First-principles data

W2Re [Fmmm] was studied in MACE-MPA-0 (machine-learned potential), where its unit cell volume equals 188.9 Å³ and its number of formula units Z equals 4.

Within rev-vdW-DF2, Zr4S4Se3Te [P3m1] is found to have a unit-cell volume of 292.4 Å³ and a number of atoms in the cell of 12.

ScAlO3 [P21/m] was studied in HSE06, where its conventional cell volume (10 atoms) equals 118.1 Å³.

Ag [Im-3m] was studied in PBEsol, where its cell volume (2 atoms) equals 33.49 Å³.

CaLa2Ga3 [P4/mmm] was studied in SevenNet-0 (machine-learned potential), where its conventional cell volume (Z = 1) equals 157.8 Å³.

Within HSE06, Ti3TaCN3 [P4/mmm] is found to have a cell volume V of 78.35 Å³ and a number of formula units Z of 1.

Within r²SCAN, KBa2CrNbReO9 [P63/mmc] is found to have a volume of the unit cell (60 atoms) of 778.8 Å³.

Within PBEsol, Ir2Cu3Al5 [C2/m] is found to have a volume of the conventional unit cell of 283.0 Å³, a number of formula units Z of 2 and a volume per atom of 14.15 Å³.

Within r²SCAN, Ni2AuIn4Ga [R-3m] is found to have a volume of the conventional unit cell (hexagonal axes) of 451.9 Å³ and a number of formula units Z of 3.

Within PBEsol, Sc5SeS4 [R-3m] is found to have a cell volume (hexagonal axes) of 526.4 Å³ and a number of formula units Z of 3.

Al3PAs2 [Imm2] was studied in revPBE+D3(BJ), where its volume of the unit cell (Z = 2) equals 256.5 Å³.

La2CuScS5 [Cmc21] was studied in r²SCAN, where its unit cell volume equals 762.1 Å³ and its number of atoms in the cell equals 36.

Within r²SCAN, CaAl2N2 [P63/mmc] is found to have a cell volume (Z = 2) of 128.4 Å³.

GaAlB2N4 [Pm] was studied in PET-OMat-S (machine-learned potential), where its unit-cell volume equals 66.99 Å³, its number of formula units Z equals 1 and its volume per atom equals 8.374 Å³.

Within HSE06, Li2ZnZr2N4 [Pm] is found to have a volume of the unit cell (Z = 1) of 99.09 Å³.

TiAu2 [I4/mmm] was studied in PET-OMat-S (machine-learned potential), where its volume of the unit cell equals 102.8 Å³ and its number of atoms in the cell equals 6.

HfZr2Se3Te3 [P3m1] was studied in rev-vdW-DF2, where its cell volume V equals 251.5 Å³, its number of atoms in the cell equals 9 and its volume per atom equals 27.94 Å³.

Ga4Sb3Bi [Cc] was studied in vdW-DF2, where its cell volume V (Z = 4) equals 1114 Å³.

OF [C2] was studied in r²SCAN+rVV10, where its cell volume V (8 atoms) equals 108.5 Å³.

Rb2LaBiTe2S2 [P2/m] was studied in HSE06, where its unit cell volume (8 atoms) equals 283.9 Å³.

Sc4ZrAg [P4/mmm] was studied in HSE06, where its unit cell volume (6 atoms) equals 140.8 Å³.

TlGaS2 [P3m1] was studied in PBE+D3(BJ), where its volume of the unit cell (Z = 2) equals 192.5 Å³.

Within r²SCAN+rVV10, Ba3P6O6N8 [P-3] is found to have a unit cell volume (23 atoms) of 297.6 Å³.

Within r²SCAN, Y2Cu4P5 [I4/mmm] is found to have a conventional cell volume of 352.0 Å³ and a number of formula units Z of 2.